Compound; Space group; System; Method; Result
BiCuOTe; P4/nmm; electron transport; HSE06+SOC; "maximum power factor divided by relaxation time at 300 K 13 ×10¹⁰ W/(m K² s); maximum power factor divided by relaxation time at 600 K 39 ×10¹⁰ W/(m K² s); maximum power factor divided by relaxation time at 900 K 66 ×10¹⁰ W/(m K² s)"
PdO2; Pnnm; -; DFT (r2SCAN); calculated bandgap energy 0.43 eV
Pt3GaO8; R-3m; -; r²SCAN+rVV10; "Pt 5d projected DOS at the Fermi level (states/eV per Pt atom) 0.79; Ga 4s projected DOS at the Fermi level (states/eV per Ga atom) 0.032; Ga 4p projected DOS at the Fermi level (states/eV per Ga atom) 0.063; O 2p projected DOS at the Fermi level (states/eV per O atom) 0.42"
Cs2CrClBr5; I4mm; -; SOGGA; magnetic moment 0.23 μ_B/atom